crystal  symmetry  case  theory  result
monoclinic K2CeBr2Cl4  C2/m  -  r2SCAN+rVV10  C46 0.3 GPa
Zr3TiSb2P2  P3m1  -  r²SCAN  interband contribution to ε2 at 0.5 eV 57; interband contribution to ε2 at 0.75 eV 42; interband contribution to ε2 at 1 eV 34; interband contribution to ε2 at 1.25 eV 27; interband contribution to ε2 at 1.5 eV 21; interband contribution to ε2 at 2 eV 17
orthorhombic CaY4S6  Cmcm  -  r²SCAN  light transmittance τv of a 10 nm layer 87 %; width of the hyperbolic region 1.27 eV; average interband dielectric loss factor ε″ over the 800–2500 nm band 4.7
(1 1 0) monoclinic La2AuP2O surface  C2/m  8.0 Å thin film  vdW-DF-C09  surface ionization potential 2.93 eV
Ag3PdBr7  Cm  -  r2SCAN+rVV10  number of 4d electrons per silver atom in filled states 9.9; centre of gravity of the occupied Ag 4d states with respect to the top of the valence band -2.35 eV; number of 4d electrons per palladium atom in filled states 8.6; centre of gravity of the occupied Pd 4d states with respect to the top of the valence band -3.90 eV; number of 4p electrons per bromine atom in filled states 5.3; centre of gravity of the occupied Br 4p states with respect to the top of the valence band -2.45 eV
orthorhombic SrLaAuO3  Cmcm  -  r²SCAN  ΔE_hull 95 meV/atom; cohesive energy per atom 5.47 eV atom⁻¹; calculated density 6.84 g/cm³; formation energy per atom including spin-orbit coupling -2.520 eV atom⁻¹
monoclinic Mg2CuGa2  C2/m  -  r²SCAN  free-carrier plasma frequency 6.31 eV; Fermi-surface rms average of vF 8.97 ×10⁵ m/s; product of resistivity and mean free path 11.7 ×10⁻¹⁶ Ω m²; lowest plasma frequency ωp 5.58 eV; max. plasma freq. 6.77 eV; figure of merit ρλ along the optimal transport axis 10.4 ×10⁻¹⁶ Ω m²
rhombohedral NaAg2ScCl6  R3  -  GGA-PBEsol  computed lowest direct band-gap energy E_dir 2.543 eV
monoclinic MgCd2HgSSe3  Pm  -  PET-OMAD-S (machine-learned potential)  formation energy per atom -0.64 eV atom⁻¹
2H-TaS2  P63/mmc  [1-100] axis strained uniaxially by -1.5%  rVV10  lowest zone-center optical phonon frequency (negative if imaginary) 24.92 1/cm
tetragonal NaCeTiO4  P4/nmm  -  r2SCAN+U shifted to the HSE06 gap  long-wavelength index of refraction 2.00; high-frequency dielectric constant ε∞ 4.01; real part of the complex refractive index at 589 nm 2.13; Δn(λ → ∞) 0.056; 589 nm birefringence 0.256; direct absorption onset at α = 1 μm⁻¹ 2.14 eV
rhombohedral NiIr  R-3m  -  r²SCAN  absolute local spin moment on Ni including SOC 0.82 μB; absolute local spin moment on Ir including SOC 0.17 μB